- Mg3ZnSe4 (space group P4/mmm, no. 123): PBEsol unit cell volume 157.9 Å³, number of formula units Z 1
- NaCl-type zirconium monosulfide: r2SCAN+rVV10 unit cell volume (Z = 4) 141.4 Å³, volume per atom 17.67 Å³
- Ag2TeSeS (space group Cm): SG4 unit cell volume 482.2 Å³, number of formula units Z 4
- InPS4 (space group I-4): RPBE unit cell volume (Z = 2) 343.3 Å³
- BaSrN2Cl (space group P-1, no. 2): r2SCAN+D3(BJ)-ATM unit cell volume (Z = 2) 213.9 Å³
- Cu2CdSnSe3S (space group Cm, no. 8): PET-OMat-S (machine-learned potential) unit cell volume (Z = 2) 390.0 Å³
- Y2ScNbO7 (space group Cm, no. 8): PBE unit cell volume 353.5 Å³, number of formula units Z 2, volume per atom 16.07 Å³
- Rb5AgSe3 (space group Cmc21): r2SCAN unit cell volume 1565 Å³, number of formula units Z 4
- Al4AsS3 (space group I4/mmm, no. 139): CHGNet 0.3.0 (machine-learned potential) unit cell volume 298.2 Å³, number of atoms in the cell 16
- Mn3CdGe2 (space group P6/mmm, no. 191): LDA unit cell volume 89.05 Å³, number of formula units Z 1
- Ta3Nb2VN3 (space group Cm, no. 8): r2SCAN unit cell volume 232.7 Å³, number of formula units Z 2
- Rb3CeAc2S6 (space group C2/m, no. 12): r2SCAN+rVV10 unit cell volume 756.5 Å³, number of formula units Z 2